DFT results

r²SCAN run on Rh5IrGa6 (Immm) finished: ε2 at 0.5 eV excluding the intraband (Drude) term = 18, ε2 at 0.75 eV excluding the intraband (Drude) term = 19, ε2 at 1 eV excluding the intraband (Drude) term = 21, ε2 at 1.25 eV excluding the intraband (Drude) term = 21, ε2 at 1.5 eV excluding the intraband (Drude) term = 17, ε2 at 2 eV excluding the intraband (Drude) term = 15
r²SCAN run on BaSr3Pd (#221) finished: ε2 at 0.5 eV excluding the intraband (Drude) term = 43, ε2 at 0.75 eV excluding the intraband (Drude) term = 34, ε2 at 1 eV excluding the intraband (Drude) term = 22, ε2 at 1.25 eV excluding the intraband (Drude) term = 14, ε2 at 1.5 eV excluding the intraband (Drude) term = 13, ε2 at 2 eV excluding the intraband (Drude) term = 10
r²SCAN+rVV10 run on BaRhBi (C2/m) finished: ε2 at 3 eV excluding the intraband (Drude) term = 9.1, ε2 at 5 eV excluding the intraband (Drude) term = 6.7
r²SCAN run on SrNi2Rh (#160) finished: ε2 at 3 eV excluding the intraband (Drude) term = 9.5, ε2 at 5 eV excluding the intraband (Drude) term = 4.4
r²SCAN run on Cu6In (R-3) finished: ε2 at 3 eV excluding the intraband (Drude) term = 7.5, ε2 at 5 eV excluding the intraband (Drude) term = 6.7
r²SCAN run on ZrTaCo2Ir2Zn2 (#115) finished: ε2 at 0.5 eV excluding the intraband (Drude) term = 26, ε2 at 0.75 eV excluding the intraband (Drude) term = 36, ε2 at 1 eV excluding the intraband (Drude) term = 28, ε2 at 1.25 eV excluding the intraband (Drude) term = 17, ε2 at 1.5 eV excluding the intraband (Drude) term = 17, ε2 at 2 eV excluding the intraband (Drude) term = 18
r²SCAN run on Au6Zn5Sn (#10) finished: ε2 at 0.5 eV excluding the intraband (Drude) term = 136, ε2 at 0.75 eV excluding the intraband (Drude) term = 82, ε2 at 1 eV excluding the intraband (Drude) term = 48, ε2 at 1.25 eV excluding the intraband (Drude) term = 29, ε2 at 1.5 eV excluding the intraband (Drude) term = 20, ε2 at 2 eV excluding the intraband (Drude) term = 16
r²SCAN run on YCrMnSi2 (I-4m2) finished: ε2 at 0.5 eV excluding the intraband (Drude) term = 11, ε2 at 0.75 eV excluding the intraband (Drude) term = 17, ε2 at 1 eV excluding the intraband (Drude) term = 24, ε2 at 1.25 eV excluding the intraband (Drude) term = 18, ε2 at 1.5 eV excluding the intraband (Drude) term = 17, ε2 at 2 eV excluding the intraband (Drude) term = 20
r²SCAN run on V2MoCr2 (R-3m) finished: ε2 at 3 eV excluding the intraband (Drude) term = 27, ε2 at 5 eV excluding the intraband (Drude) term = 12
r²SCAN run on Zr3Si (#139) finished: ε2 at 3 eV excluding the intraband (Drude) term = 19, ε2 at 5 eV excluding the intraband (Drude) term = 11
r²SCAN+rVV10 run on Ag2Te3 (R-3m) finished: ε2 at 3 eV excluding the intraband (Drude) term = 4.8, ε2 at 5 eV excluding the intraband (Drude) term = 4.9
r²SCAN run on MgNbNiIr (#216) finished: ε2 at 0.5 eV excluding the intraband (Drude) term = 57, ε2 at 0.75 eV excluding the intraband (Drude) term = 80, ε2 at 1 eV excluding the intraband (Drude) term = 58, ε2 at 1.25 eV excluding the intraband (Drude) term = 22, ε2 at 1.5 eV excluding the intraband (Drude) term = 22, ε2 at 2 eV excluding the intraband (Drude) term = 24
r²SCAN run on Hf3FeRu4 (#123) finished: ε2 at 0.5 eV excluding the intraband (Drude) term = 22, ε2 at 0.75 eV excluding the intraband (Drude) term = 19, ε2 at 1 eV excluding the intraband (Drude) term = 15, ε2 at 1.25 eV excluding the intraband (Drude) term = 21, ε2 at 1.5 eV excluding the intraband (Drude) term = 23, ε2 at 2 eV excluding the intraband (Drude) term = 26
r²SCAN run on SrRu2Ge2 (#139) finished: ε2 at 3 eV excluding the intraband (Drude) term = 11, ε2 at 5 eV excluding the intraband (Drude) term = 9.1
r²SCAN run on Ca3Pd3Cu2 (#63) finished: ε2 at 0.5 eV excluding the intraband (Drude) term = 65, ε2 at 0.75 eV excluding the intraband (Drude) term = 39, ε2 at 1 eV excluding the intraband (Drude) term = 22, ε2 at 1.25 eV excluding the intraband (Drude) term = 20, ε2 at 1.5 eV excluding the intraband (Drude) term = 16, ε2 at 2 eV excluding the intraband (Drude) term = 11
r²SCAN+rVV10 run on PbIrBr6 (#12) finished: ε2 at 0.5 eV excluding the intraband (Drude) term = 6.8, ε2 at 0.75 eV excluding the intraband (Drude) term = 0.25, ε2 at 1 eV excluding the intraband (Drude) term = 1.2, ε2 at 1.25 eV excluding the intraband (Drude) term = 1.5, ε2 at 1.5 eV excluding the intraband (Drude) term = 1.1, ε2 at 2 eV excluding the intraband (Drude) term = 0.71
r²SCAN run on Mo2Pd3Pt (#25) finished: ε2 at 3 eV excluding the intraband (Drude) term = 32, ε2 at 5 eV excluding the intraband (Drude) term = 6.8
r²SCAN run on NdAuAs2 (#62) finished: ε2 at 3 eV excluding the intraband (Drude) term = 18, ε2 at 5 eV excluding the intraband (Drude) term = 9.1
r²SCAN run on PtAg6Au (#123) finished: ε2 at 3 eV excluding the intraband (Drude) term = 6.2, ε2 at 5 eV excluding the intraband (Drude) term = 4.3
r²SCAN+rVV10 run on Ca6RhPt (Amm2) finished: ε2 at 0.5 eV excluding the intraband (Drude) term = 57, ε2 at 0.75 eV excluding the intraband (Drude) term = 39, ε2 at 1 eV excluding the intraband (Drude) term = 29, ε2 at 1.25 eV excluding the intraband (Drude) term = 25, ε2 at 1.5 eV excluding the intraband (Drude) term = 15, ε2 at 2 eV excluding the intraband (Drude) term = 9.3
r²SCAN run on K3Nb8O21 (P63/mcm) finished: ε2 at 3 eV excluding the intraband (Drude) term = 0.00, ε2 at 5 eV excluding the intraband (Drude) term = 7.5
r²SCAN run on Zn4Ga4Al (#139) finished: ε2 at 3 eV excluding the intraband (Drude) term = 6.6, ε2 at 5 eV excluding the intraband (Drude) term = 1.1
r²SCAN run on Fe2Ni (#71) finished: ε2 at 0.5 eV excluding the intraband (Drude) term = 30, ε2 at 0.75 eV excluding the intraband (Drude) term = 22, ε2 at 1 eV excluding the intraband (Drude) term = 27, ε2 at 1.25 eV excluding the intraband (Drude) term = 20, ε2 at 1.5 eV excluding the intraband (Drude) term = 16, ε2 at 2 eV excluding the intraband (Drude) term = 22
r²SCAN run on La2NiRh2 (#64) finished: ε2 at 0.5 eV excluding the intraband (Drude) term = 56, ε2 at 0.75 eV excluding the intraband (Drude) term = 47, ε2 at 1 eV excluding the intraband (Drude) term = 35, ε2 at 1.25 eV excluding the intraband (Drude) term = 31, ε2 at 1.5 eV excluding the intraband (Drude) term = 28, ε2 at 2 eV excluding the intraband (Drude) term = 24
r²SCAN run on Ga7Sn (#225) finished: ε2 at 3 eV excluding the intraband (Drude) term = 5.3, ε2 at 5 eV excluding the intraband (Drude) term = 1.0
r²SCAN run on Sc3RuC4 (#12) finished: ε2 at 3 eV excluding the intraband (Drude) term = 14, ε2 at 5 eV excluding the intraband (Drude) term = 7.9
r²SCAN run on W3MnB4 (#25) finished: ε2 at 0.5 eV excluding the intraband (Drude) term = 55, ε2 at 0.75 eV excluding the intraband (Drude) term = 51, ε2 at 1 eV excluding the intraband (Drude) term = 45, ε2 at 1.25 eV excluding the intraband (Drude) term = 35, ε2 at 1.5 eV excluding the intraband (Drude) term = 31, ε2 at 2 eV excluding the intraband (Drude) term = 23
r²SCAN run on Sc8AsP3Se4 (#166) finished: ε2 at 0.5 eV excluding the intraband (Drude) term = 4.1, ε2 at 0.75 eV excluding the intraband (Drude) term = 1.7, ε2 at 1 eV excluding the intraband (Drude) term = 3.1, ε2 at 1.25 eV excluding the intraband (Drude) term = 6.6, ε2 at 1.5 eV excluding the intraband (Drude) term = 3.9, ε2 at 2 eV excluding the intraband (Drude) term = 5.3
r²SCAN run on Fe2GeSi (#123) finished: ε2 at 0.5 eV excluding the intraband (Drude) term = 30, ε2 at 0.75 eV excluding the intraband (Drude) term = 16, ε2 at 1 eV excluding the intraband (Drude) term = 18, ε2 at 1.25 eV excluding the intraband (Drude) term = 18, ε2 at 1.5 eV excluding the intraband (Drude) term = 19, ε2 at 2 eV excluding the intraband (Drude) term = 27
r²SCAN run on La2Ni4Al5 (#69) finished: ε2 at 0.5 eV excluding the intraband (Drude) term = 77, ε2 at 0.75 eV excluding the intraband (Drude) term = 39, ε2 at 1 eV excluding the intraband (Drude) term = 24, ε2 at 1.25 eV excluding the intraband (Drude) term = 21, ε2 at 1.5 eV excluding the intraband (Drude) term = 19, ε2 at 2 eV excluding the intraband (Drude) term = 20
r²SCAN run on CrCo4Ni (#123) finished: ε2 at 0.5 eV excluding the intraband (Drude) term = 90, ε2 at 0.75 eV excluding the intraband (Drude) term = 88, ε2 at 1 eV excluding the intraband (Drude) term = 59, ε2 at 1.25 eV excluding the intraband (Drude) term = 43, ε2 at 1.5 eV excluding the intraband (Drude) term = 36, ε2 at 2 eV excluding the intraband (Drude) term = 28
r²SCAN+rVV10 run on La6Os2PtBr3 (C2/m) finished: ε2 at 3 eV excluding the intraband (Drude) term = 12, ε2 at 5 eV excluding the intraband (Drude) term = 7.1